Simulation summary

According to SevenNet-l3i5 (machine-learned potential), Mg2GeZnO4 (R3m) has a volume of the conventional unit cell (hexagonal axes, Z = 3) of 254.9 Å³.
At the DFT-r2SCAN level, CaZnSi (calcium zinc silicide) (Cmcm) shows a unit cell volume (Z = 4) of 252.6 Å³ and a volume per atom of 21.05 Å³.
At the PET-OMAD-S (machine-learned potential) level, HgAl2Te4 (P-42m) shows a unit cell volume (7 atoms) of 221.5 Å³.
At the DFT-PBE level, half-Heusler MgNiBi (F-43m) shows a unit cell volume (Z = 4) of 247.4 Å³.
At the PBEsol+D3 level, chalcopyrite SnZnP2 shows a cell volume V (16 atoms) of 353.5 Å³ and a volume per atom of 22.09 Å³.
According to DFT-r2SCAN, TiSiO4 (P-6m2) has a conventional cell volume of 245.1 Å³ and a number of formula units Z of 2.
According to DFT-r2SCAN, U3Cu2Sb3 (P63/mmc) has a unit cell volume of 406.6 Å³ and a number of formula units Z of 2.
According to DFT-r2SCAN, SrNiN (strontium nickel nitride) (P4_2/mmc) has a unit cell volume (6 atoms) of 99.24 Å³ and a volume per atom of 16.54 Å³.
At the r²SCAN+D3(BJ) level, GdFClI (R3m) shows a conventional cell volume (hexagonal axes, 12 atoms) of 302.9 Å³.
At the DFT-r2SCAN level, 2H-SiGe shows a volume of the conventional unit cell of 85.11 Å³, a number of atoms in the cell of 4 and a volume per atom of 21.28 Å³.
At the r²SCAN+rVV10 level, LiSnAs (lithium tin arsenide) (P3m1) shows a unit cell volume (Z = 1) of 71.40 Å³.
At the SevenNet-l3i5 (machine-learned potential) level, δ-Ni3Nb shows a cell volume V (8 atoms) of 99.37 Å³ and a volume per atom of 12.42 Å³.